DFT results

Formula  Functional  Remark  log10 of the doping limit in cm⁻³
MoS2–WS2 alloy (50% WS2) doped with Nb to 10^20.63 cm⁻³, grown at 900 °C, anion share 0.75 and a hydrogen partial pressure of 10^−3.5 bar, with a post-growth anneal at 425 °C  Ours   (r2SCAN)  hydrogen from H2 or its compound with the anion, whichever gives it the lower chemical potential; in holes, at the solubility limit  20.72
MgTe with 25% CdTe, doped with 10^17.5 cm⁻³ Cu and 10^16.3 cm⁻³ In, grown at 900 °C with anion share 0.8  VASP (PBEsol)  in holes, at the solubility limit  16.48
SnS doped to 10^19.7 cm⁻³ with sodium and grown at 400 °C with the anion chemical potential a fraction 1 of the way from the anion-poor to the anion-rich limit  VASP (PBEsol with hybrid band edges)  in holes, at the solubility limit  20.00
SnSe, doped with 10^19.6 cm⁻³ Li, grown at 450 °C with anion share 1  HSE (33% exact exchange) defect energies in mass action  in holes, at the solubility limit  19.11
GaAs doped to 10^19.5 cm⁻³ with beryllium and grown at 550 °C with the anion chemical potential a fraction 0.3 of the way from the anion-poor to the anion-rich limit  Ours   (r2SCAN)  in holes, at the solubility limit  19.85
Li/Cl co-doped CdTe (Li: 10^18.3 cm⁻³, Cl: 10^17 cm⁻³, growth temperature: 625 °C, anion share: 0.8)  Ours   (r2SCAN)  in holes, at the solubility limit  17.69
10^19.5 cm⁻³ Si in AlGaN with 30% Al, grown at 900 °C and Δμ(N) = −1 eV  Ours   (r2SCAN, Freysoldt)  the most electrons that any dose of the donor gives  19.86
crystal of ZnTe with phosphorus doping of 10^17.05 per cm³, thermally annealed at 400 °C following 900 °C growth at anion share 0.4 under hydrogen at 10^0 bar  HSE (33% exchange) defect energies with mass action  in holes, at the solubility limit  19.21
Ge:Ga ([Ga] = 10^20.3 cm⁻³) grown at 850 °C  VASP (PBEsol with hybrid band edges)  in holes, at the solubility limit  20.63
ZnTe doped to 10^17.75 cm⁻³ with antimony and grown at 1000 °C with the anion chemical potential a fraction 0.2 of the way from the anion-poor to the anion-rich limit  VASP (PBEsol with hybrid band edges)  in holes, at the solubility limit  18.14
SiC (polytype 4H, dopant Al, dopant concentration 10^19.5/cm³, growth temp. 1850 °C, anion share 1)  HSE06 defect energies in mass action  in holes, at the solubility limit  18.75
CuGaSe2:Mg ([Mg] = 10^19 cm⁻³, growth temperature 850 °C, anion share 1, Cu share 1)  VASP (PBEsol with hybrid band edges)  in holes, at the solubility limit  18.09
ZnS–ZnSe alloy (15% ZnSe) doped with Na to 10^17 cm⁻³, grown at 775 °C, anion share 1 and a hydrogen partial pressure of 10^−1 bar, with a post-growth anneal at 500 °C  Ours   (r2SCAN)  hydrogen from H2 or its compound with the anion, whichever gives it the lower chemical potential; in holes, at the solubility limit  17.10